DFT-r2SCAN predicts that strontium gold phosphide (Sr6Au3P) in P21/c has a N(EF) of 0.55 per eV per atom.

DFT-r2SCAN gives SrGaSi in P-6m2 a N(EF) of 0.32 per eV per atom.

DFT-r2SCAN predicts that Ba2RhO4 in I41/acd has a N(EF) of 0.39 per eV per atom.

DFT-r2SCAN predicts that ZrTi2Ni3PdAs4 in Pm has a N(EF) of 0.16 per eV per atom.

DFT-r2SCAN gives the Fe-Ir compound FeIr2 in Cm a N(EF) of 0.70 per eV per atom.

DFT-r2SCAN gives CMg2SbSc in P4/mmm a N(EF) of 0.097 per eV per atom.

DFT-r2SCAN gives Ti3AlN in Cmcm a N(EF) of 0.55 per eV per atom.

DFT-r2SCAN predicts that the Y-Mg-Ga compound Y4MgGa3 in P4/mmm has a N(EF) of 0.56 per eV per atom.